DFT results

At the r2SCAN+rVV10 level, ZnB2N2 (R-3m) shows a volume of the unit cell (hexagonal axes) of 159.6 Å³, a number of atoms in the cell of 15 and a volume per atom of 10.64 Å³.

At the PET-OMAD-S (machine-learned potential) level, hexagonal ScZrSnC (#187) shows a unit-cell volume of 141.3 Å³, a number of formula units Z of 2 and a volume per atom of 17.66 Å³.

According to r2SCAN meta-GGA, tetragonal MoZnAl₂ (#139) has a volume of the conventional unit cell of 117.0 Å³, a number of formula units Z of 2 and a volume per atom of 14.63 Å³.

According to r2SCAN meta-GGA, monoclinic Cu₃Ta₈S₂₄ (#6) has a volume of the unit cell (Z = 1) of 715.8 Å³.

According to DFT (PBEsol), orthorhombic RuCo₃Si₈ (#65) has a unit cell volume (24 atoms) of 313.6 Å³ and a volume per atom of 13.07 Å³.

According to r2SCAN+D4, tetragonal CsLiI₂ (#129) has a unit cell volume of 330.8 Å³ and a number of formula units Z of 2.

At the r2SCAN meta-GGA level, Na3OsH7 (P42/mnm) shows a unit cell volume (44 atoms) of 474.3 Å³.

According to SevenNet-0 (machine-learned potential), orthorhombic manganese(II) sulfide (MnS) (#36) (remark: doubtful) has a unit cell volume (Z = 4) of 180.6 Å³ and a volume per atom of 22.57 Å³.

At the r2SCAN+rVV10 level, tetragonal NdAlBi₂ (#98) shows a unit cell volume (32 atoms) of 916.5 Å³.

According to r2SCAN meta-GGA, tetragonal Ca₂MgRh₂ (#127) has a unit cell volume (10 atoms) of 212.4 Å³.

At the optB88-vdW level, monoclinic W₂STeSe₂ (#8) shows a unit cell volume of 530.5 Å³, a number of formula units Z of 4 and a volume per atom of 22.10 Å³.

According to DFT (PBEsol), monoclinic CdCuZn₂O₄ (#10) has a cell volume V (Z = 1) of 84.46 Å³ and a volume per atom of 10.56 Å³.

According to r2SCAN meta-GGA, cubic Ta₃CoGa₂C (#227) has a cell volume V of 1522 Å³ and a number of atoms in the cell of 112.

According to optB86b-vdW, Sc4CS3 (I4/mmm) has a unit-cell volume of 262.3 Å³ and a number of formula units Z of 2.

At the optB88-vdW level, tetragonal TiAuIn₂ (#123) shows a unit-cell volume (Z = 1) of 78.32 Å³.

According to SevenNet-0 (machine-learned potential), tetragonal Y₆Ga₂CN (#123) has a unit cell volume of 224.6 Å³ and a number of atoms in the cell of 10.